{"compound": "Ca2CdTeO6", "space_group": "P21/c", "method": "r²SCAN", "electrons per atom (filled shells, O 2p)": 5.2, "band centre from the valence band top (filled shells, O 2p) [eV]": -1.92}
{"compound": "Pt3RhTe8", "space_group": "R-3m", "method": "r2SCAN+rVV10", "interband ε2 (0.5 eV)": 13, "interband ε2 (0.75 eV)": 16, "interband ε2 (1 eV)": 14, "interband ε2 (1.25 eV)": 19, "interband ε2 (1.5 eV)": 15, "interband ε2 (2 eV)": 21}
{"compound": "CsRbRuO₄", "space_group": "P2₁/m, no. 11", "method": "r²SCAN", "computed least direct gap [eV]": 1.40}
{"compound": "AgBO₂", "space_group": "Cc, no. 9", "system": "Oᵢ center", "method": "r2SCAN with HSE06 band edges", "remark": "further charges may be stable", "zero phonon line (electron capture at charge -1) [eV]": 1.04, "relaxation energy (electron capture at charge -1) [eV]": 0.91, "mean phonon energy (electron capture at charge -1) [meV]": 71, "classical barrier to nonradiative capture (electron capture at charge -1) [eV]": 0.00}
{"compound": "MgAl3Ge3", "space_group": "R-3", "method": "r²SCAN", "quadrupole coupling size (Al) [MHz]": 1.76, "highest NQR line (Al) [MHz]": 0.496, "field gradient Vzz (Ge) [×10²¹ V/m²]": 3.99, "field gradient's asymmetry (Ge)": 0.28, "quadrupole coupling size (Ge) [MHz]": 18.9, "highest NQR line (Ge) [MHz]": 3.13}
{"compound": "ScAgSb2", "space_group": "P4/nmm", "system": "121Sb Mössbauer spectrum", "method": "r²SCAN", "mean isomer shift against InSb [mm/s]": -0.36}
{"compound": "Pb2SnS2Te", "space_group": "P-3m1", "system": "at 4 GPa", "method": "r²SCAN", "lowest optical phonon at the zone centre (negative if imaginary) [cm⁻¹]": 24.20}
{"compound": "GeSb₂Te₄", "space_group": "R3m, no. 160", "system": "under uniaxial strain of +3% in the [11-20] direction", "method": "HSE", "computed smallest direct gap [eV]": 0.392}
{"compound": "TaNbZn₂", "space_group": "P4/mmm, no. 123", "method": "r²SCAN", "permittivity at 633 nm (ε1)": 2.7, "permittivity at 633 nm (ε2)": 17}
{"compound": "NaLiPaBr₆", "space_group": "P-31c, no. 163", "method": "r2SCAN+rVV10", "sizes of spin moments (with spin-orbit coupling, Pa) [μB]": 0.90, "net spin moment (with spin-orbit coupling) [μB per formula unit]": 0.93}
{"compound": "Mg3Ag4Ga", "space_group": "Immm", "method": "r²SCAN", "unscreened plasma energy of free electrons [eV]": 7.37, "least unscreened plasma energy over polarisations [eV]": 7.05, "lowest plasmon [eV]": 9.33, "plasmonic quality −ε1/ε2 at 633 nm": 1.2, "sunlight absorbed by an opaque piece [%]": 19, "daylight through a 10 nm film [%]": 23}
{"compound": "tantalum hafnium niobium magnesium oxide glass (Hf/(Ta+Hf+Nb+Mg) = 0.27, Nb/(Ta+Hf+Nb+Mg) = 0.1, Mg/(Ta+Hf+Nb+Mg) = 0.08)", "method": "r2SCAN with HSE06's shift", "remark": "a learned potential made the glass", "computed Tauc gap [eV]": 4.62, "refractive index at 633 nm": 2.090}
{"compound": "Ba(AsF₆)₂", "space_group": "P1, no. 1", "method": "r2SCAN+rVV10 and r2SCAN", "largest longitudinal e [C/m²]": 0.13, "size of hydrostatic d [pC/N]": 1.2, "largest thickness coupling k2 [%]": 0.9, "largest clamped film e31f [C/m²]": 0.14, "largest harvesting figure [GPa]": 0.44}
{"compound": "HfNCl on PtTeSe", "method": "r2SCAN+rVV10 with HSE06 band edges", "remark": "this method failed a lab check: barrier for holes", "hole barrier from the lower sheet into the upper [eV]": 1.80}
{"compound": "La₆PdCl₁₁", "space_group": "C2/m, no. 12", "method": "r2SCAN+rVV10", "volume [Å³ per atom]": 28}
{"compound": "Ca₂RhF₈", "space_group": "C2/m, no. 12", "method": "DFT-LDA", "remark": "doubtful: the smearing may have much effect on the result", "largest spin moment on one atom [μB]": 0.619}
{"compound": "Na₄Li₃Ba₈AgTe₈F₈ (0 0 1)", "space_group": "Pmm2, no. 25", "method": "r2SCAN+rVV10", "surface energy [J/m²]": 0.6}
{"compound": "Rb₂KNiBr₆", "space_group": "P2₁/c, no. 14", "method": "r2SCAN+U+rVV10", "site moments (Ni) [μB]": 1.63}
{"compound": "Ac₆AsS₅", "space_group": "C2/m, no. 12", "method": "r²SCAN", "density [g/cm³]": 7.57, "energy above competing phases [meV/atom]": -2, "cohesive energy [eV/atom]": 5.46, "states at Fermi level [per eV per atom]": 0.43}
{"compound": "GdNi2Al", "space_group": "P63/mmc", "method": "r²SCAN", "largest atomic moment [μB]": 7.05, "magnetisation [T]": 0.00, "size of the spin polarisation at Fermi level [%]": 0.00, "lead of parallel spins over the best other order [meV per magnetic atom]": -9}
{"compound": "FeTiTe3", "space_group": "P21/m", "method": "r²SCAN", "Curie Weiss temperature [K]": -269}
{"compound": "InScAl₃N₅", "space_group": "R3m, no. 160", "method": "DFT-LDA", "hole mass (harmonic mean over directions) [m_e]": 0.786}
{"compound": "KLiCu₂Br₄", "space_group": "I222, no. 23", "method": "HSE", "energy of formation [eV per atom]": -1.2}
{"compound": "BaPdV2O8", "space_group": "P-3", "method": "r²SCAN", "electrons per atom (filled shells, Ba 5p)": 5.9, "band centre from the valence band top (filled shells, Ba 5p) [eV]": -10.31, "electrons per atom (filled shells, Pd 4d)": 7.7, "band centre from the valence band top (filled shells, Pd 4d) [eV]": -3.62, "electrons per atom (filled shells, V 3d)": 3.0, "band centre from the valence band top (filled shells, V 3d) [eV]": -3.02}